Simulation summary

Q: What does r²SCAN give for Sc5MnIr6 [Immm]?
A: The second-order elastic constant C11 is 300 GPa, the second-order elastic constant C12 is 139 GPa, the second-order elastic constant C13 is 110 GPa, the second-order elastic constant C22 is 271 GPa, the second-order elastic constant C23 is 138 GPa and the second-order elastic constant C33 is 300 GPa.

Q: What does r²SCAN give for ScPd₆Sb₂ [C2/m, no. 12]?
A: The second-order elastic constant C11 is 174 GPa, the second-order elastic constant C12 is 111 GPa, the second-order elastic constant C13 is 125 GPa, the second-order elastic constant C22 is 163 GPa, the second-order elastic constant C23 is 130 GPa and the second-order elastic constant C33 is 193 GPa.

Task: estimate the r²SCAN result for Ba₂AlGe₂ [C2/m, no. 12].
Answer: second-order elastic constant C44 29.9 GPa, second-order elastic constant C55 25.7 GPa, second-order elastic constant C66 22.9 GPa, second-order elastic constant C15 -2.9 GPa, second-order elastic constant C25 7.6 GPa and second-order elastic constant C35 -5.3 GPa

Q: What does r²SCAN give for SrSn(PO₄)₂ [C2/m, no. 12]?
A: The second-order elastic constant C44 is 56.0 GPa, the second-order elastic constant C55 is 40.9 GPa, the second-order elastic constant C66 is 44.3 GPa, the second-order elastic constant C15 is -18.2 GPa, the second-order elastic constant C25 is -19.1 GPa and the second-order elastic constant C35 is -14.8 GPa.

Q: What does r2SCAN+U give for Sr₂TaVO₆ [I4/m, no. 87]?
A: The second-order elastic constant C11 is 306 GPa, the second-order elastic constant C12 is 96.2 GPa, the second-order elastic constant C13 is 109 GPa, the second-order elastic constant C33 is 315 GPa, the second-order elastic constant C44 is 77.2 GPa and the second-order elastic constant C66 is 130 GPa.

Task: estimate the r²SCAN result for PbAl₂S₄ [Cccm, no. 66].
Answer: second-order elastic constant C11 127 GPa, second-order elastic constant C12 20.4 GPa, second-order elastic constant C13 23.2 GPa, second-order elastic constant C22 54.6 GPa, second-order elastic constant C23 21.9 GPa and second-order elastic constant C33 68.4 GPa

Task: estimate the r²SCAN result for Na3Mg2NpS6 [C2/m].
Answer: second-order elastic constant C11 95.5 GPa, second-order elastic constant C12 37.0 GPa, second-order elastic constant C13 27.3 GPa, second-order elastic constant C22 94.6 GPa, second-order elastic constant C23 27.9 GPa and second-order elastic constant C33 80.9 GPa

Q: What does r²SCAN give for Na₂CuV₂O₄F₆·2H₂O [P2₁/c, no. 14]?
A: The second-order elastic constant C44 is 29.2 GPa, the second-order elastic constant C55 is 19.1 GPa, the second-order elastic constant C66 is 35.7 GPa, the second-order elastic constant C15 is 8.2 GPa, the second-order elastic constant C25 is 0.1 GPa and the second-order elastic constant C35 is 2.5 GPa.

Q: What does r²SCAN give for La₃InSn₃ [C2/m, no. 12]?
A: The second-order elastic constant C46 is -5.5 GPa.

Task: estimate the r²SCAN result for Y₈PtIn₂ [C2/m, no. 12].
Answer: second-order elastic constant C11 69.3 GPa, second-order elastic constant C12 42.8 GPa, second-order elastic constant C13 40.7 GPa, second-order elastic constant C22 87.1 GPa, second-order elastic constant C23 43.0 GPa and second-order elastic constant C33 81.6 GPa

Task: estimate the r²SCAN result for Ca₃Mg₂Cu₂As₄ [P3̄m1, no. 164].
Answer: second-order elastic constant C11 143 GPa, second-order elastic constant C12 42.5 GPa, second-order elastic constant C13 28.4 GPa, second-order elastic constant C33 95.0 GPa, second-order elastic constant C44 40.9 GPa and second-order elastic constant C14 1.2 GPa

Task: estimate the r²SCAN result for Nb₂C [P3̄m1, no. 164].
Answer: second-order elastic constant C11 428 GPa, second-order elastic constant C12 150 GPa, second-order elastic constant C13 122 GPa, second-order elastic constant C33 436 GPa, second-order elastic constant C44 69.9 GPa and second-order elastic constant C14 -43.5 GPa